First-principles data

- tin sesquioxide (P2_1/c, #14), H interstitial defect: the study of a defect (r2SCAN+rVV10, against HSE06's band edges) defect formation energy at mid-gap under the most favorable growth conditions 0.99 eV
- BeB2O4 (R-3), interstitial Na: the study of a defect (r2SCAN, against HSE06's band edges, with one trapped carrier's self-interaction removed) defect formation energy at mid-gap under the most favorable growth conditions 2.41 eV, sodium interstitial defect formation energy relative to the pure element, with the Fermi level at midgap 0.96 eV
- GaAl3O6 (P-1), interstitial O: the study of a defect (r2SCAN, against HSE06's band edges) defect formation energy at mid-gap under the most favorable growth conditions 3.44 eV, ΔE_f of the interstitial (E_F at mid-gap, μ of the pure element) 2.34 eV
- Ag2HgSiTe4 (I-42m, #121), Pt at the Ag position: the study of a defect (r2SCAN+rVV10, against HSE06's band edges) defect formation energy at mid-gap under the most favorable growth conditions 2.12 eV
- BeSnAsP (Cc, #9), Bi at the Sn position: the study of a defect (r2SCAN, against HSE06's band edges) defect formation energy at mid-gap under the most favorable growth conditions 1.56 eV
- Gd2S3-type yttrium oxide, H interstitial defect: the study of a defect (r2SCAN, against HSE06's band edges) defect formation energy at mid-gap under the most favorable growth conditions 0.40 eV
- PtGe64 (R-3m), interstitial Ni: the study of a defect (r2SCAN, against HSE06's band edges) defect formation energy at mid-gap under the most favorable growth conditions 1.49 eV, ΔE_f of the interstitial (E_F at mid-gap, μ of the pure element) 0.97 eV
- Ag6SiO4(SO4) (I4_1/amd, #141), Bi at the Si position: the study of a defect (r2SCAN, against HSE06's band edges) defect formation energy at mid-gap under the most favorable growth conditions 2.27 eV, defect formation energy at mid-gap on the lowest-energy site under the most favorable growth conditions 2.27 eV
- ν-DyBO3 (P-1), interstitial Ca: the study of a defect (r2SCAN, against HSE06's band edges) defect formation energy at mid-gap under the most favorable growth conditions 2.43 eV, ΔE_f of the interstitial (E_F at mid-gap, μ of the pure element) 0.17 eV
- ferroelectric lithium tantalate (R3c, #161), Ni at the Ta position: the study of a defect (r2SCAN, against HSE06's band edges) defect formation energy at mid-gap under the most favorable growth conditions 1.63 eV
- HgCd2Te3 (Cc, #9), Cl interstitial defect: the study of a defect (r2SCAN+rVV10, against HSE06's band edges) defect formation energy at mid-gap under the most favorable growth conditions 1.60 eV, ΔE_f of the interstitial (E_F at mid-gap, μ of the pure element) -0.03 eV
- thoreaulite (SnTa2O6), Sn self-interstitial: the study of a defect (r2SCAN, against HSE06's band edges) defect formation energy at mid-gap under the most favorable growth conditions 2.51 eV, ΔE_f of the interstitial (E_F at mid-gap, μ of the pure element) 2.51 eV, defect formation energy at mid-gap on the lowest-energy site under the most favorable growth conditions 2.51 eV
- Cu2HgSiTeS3 (Cm, #8), Cd interstitial defect: the study of a defect (r2SCAN, against HSE06's band edges) defect formation energy at mid-gap under the most favorable growth conditions 1.84 eV, ΔE_f of the interstitial (E_F at mid-gap, μ of the pure element) 1.04 eV
- LiCuAl2S4 (I-4, #82), Ni at the Cu position: the study of a defect (r2SCAN, against HSE06's band edges) defect formation energy at mid-gap under the most favorable growth conditions 0.37 eV